We ran PBEsol on BaSrPCl [No. 123] and found that its volume of the conventional unit cell is 121.1 Å³ and its number of formula units Z is 1. When WMnB [Pnma] is calculated with r2SCAN, the volume of the conventional unit cell (Z = 4) is 127.6 Å³ and the volume per atom is 10.63 Å³. When Ag3BiTe4 [No. 139] is calculated with PBEsol, the volume of the conventional unit cell is 416.5 Å³ and the number of formula units Z is 2. When Mg5TiAl2 [No. 21] is calculated with optB86b-vdW, the volume of the conventional unit cell (Z = 2) is 314.8 Å³. When BaCa3Pb8 [No. 155] is calculated with PBEsol, the volume of the conventional unit cell (hexagonal axes, 36 atoms) is 1302 Å³. When Ti5Mo4Al [P4/mmm] is calculated with r2SCAN+rVV10, the volume of the conventional unit cell (10 atoms) is 157.6 Å³. When Na2TlSnBr6 [No. 146] is calculated with r2SCAN+rVV10, the volume of the conventional unit cell (hexagonal axes) is 965.4 Å³ and the number of formula units Z is 3. When CuLaO2 [R-3m] is calculated with r2SCAN+D3(BJ), the volume of the conventional unit cell (hexagonal axes, 12 atoms) is 160.0 Å³ and the volume per atom is 13.33 Å³. We ran PET-OMat-S (machine-learned potential) on TiCrC2 [No. 166] and found that its volume of the conventional unit cell (hexagonal axes, Z = 3) is 111.5 Å³. We ran r2SCAN on Be24C9N4 [No. 164] and found that its volume of the conventional unit cell (37 atoms) is 253.1 Å³. We ran PBE on EuPSe3 [No. 14] and found that its volume of the conventional unit cell (20 atoms) is 535.4 Å³. We ran PBEsol on La2Ni2I [No. 187] and found that its volume of the conventional unit cell is 124.2 Å³ and its number of atoms in the cell is 5. We ran r2SCAN on ZrCo6Ge4Si2 [No. 187] and found that its volume of the conventional unit cell is 162.7 Å³, its number of atoms in the cell is 13 and its volume per atom is 12.52 Å³. We ran r2SCAN+rVV10 on NiIrSn2 [No. 58] and found that its volume of the conventional unit cell (8 atoms) is 145.8 Å³. We ran r2SCAN on Ag2SrGeS4 [No. 23] and found that its volume of the conventional unit cell (Z = 2) is 361.9 Å³. We ran r2SCAN+rVV10 on Pt3P2S8 [No. 164] and found that its volume of the conventional unit cell (13 atoms) is 307.4 Å³.